Computed values

hybrid DFT (HSE06) gives La6Ge3SeS2 (C2/m, no. 12) a theoretical band-gap energy of 0.00 eV.

r2SCAN+rVV10 gives ordered Cd0.5Hg0.5S (Pmc2_1, no. 26) a theoretical band-gap energy of 0.68 eV.

HSE06+D3(BJ) gives Pt3S2Se4 (Cm) a theoretical band-gap energy of 0.35 eV.

hybrid DFT (HSE06) predicts that Ag2CuAsS4 (I-42m) has a theoretical band-gap energy of 1.29 eV.

hybrid DFT (HSE06) gives K3NaNp2Te6 (C2/m, no. 12) a theoretical band-gap energy of 1.68 eV.

hybrid DFT (HSE06) predicts that SrLaMnFeO6 (Pmma, no. 51) has a theoretical band-gap energy of 1.92 eV.

hybrid DFT (HSE06) predicts that BaSiP2 (C2/c, no. 15) has a theoretical band-gap energy of 1.43 eV.

optB86b-vdW predicts that Bi4Te3Se3 (Cm) has a theoretical band-gap energy of 0.14 eV.

hybrid DFT (HSE06) predicts that TiAu4 (I4/m, no. 87) has a theoretical band-gap energy of 0.00 eV.

hybrid DFT (HSE06) gives AuSe6Cl2 (P-1) a theoretical band-gap energy of 1.04 eV.

hybrid DFT (HSE06) predicts that ordered In0.5Ga0.5Br2 (P2/c, no. 13) has a theoretical band-gap energy of 3.54 eV.

hybrid DFT (HSE06) gives Cs2SrBrCl3 (Immm, no. 71) a theoretical band-gap energy of 6.01 eV.

DFT (r2SCAN) predicts that MgRh2Ir (Cmmm, no. 65) has a theoretical band-gap energy of 0.00 eV.

hybrid DFT (HSE06) gives SrCa(O2)2 (C2) a theoretical band-gap energy of 5.10 eV.

hybrid DFT (HSE06) predicts that CsCeSiSe4 (P2_12_12_1, no. 19) has a theoretical band-gap energy of 3.07 eV.

HISS gives ZrCoZn (Cmcm, no. 63) (+1.6% strain along [001], no Poisson relaxation) a theoretical band-gap energy of 0.00 eV.

HSE06+D3(BJ) gives Sn3S2Se4 (Cm, no. 8) (+1.5% biaxial strain parallel to (001), zero out-of-plane strain) a theoretical band-gap energy of 1.50 eV.

r2SCANh gives Ba3Ga2O6 (I4/mmm, no. 139) a theoretical band-gap energy of 2.21 eV.

DFT (r2SCAN) predicts that NiAu7 (Fm-3m, no. 225) has a theoretical band-gap energy of 0.00 eV.

hybrid DFT (HSE06) gives rock-salt LaN (Fm-3m, no. 225) a theoretical band-gap energy of 0.79 eV.

hybrid DFT (HSE06) predicts that Cs2ZrClBr5 (I4mm) has a theoretical band-gap energy of 4.02 eV.

mTASK gives K4Nb6O17 (Pna2_1, no. 33) (geometry optimized with r2SCAN) a theoretical band-gap energy of 3.96 eV. Experiment gives it a band gap of 3.4 eV (layered structure).

hybrid DFT (HSE06) predicts that SmV2O6(IO3) (Pbcm, no. 57) (remark: 4f levels left out) has a theoretical band-gap energy of 3.85 eV.

hybrid DFT (HSE06) predicts that Ni2Fe3Ti(PO4)6 (R3) has a theoretical band-gap energy of 0.00 eV.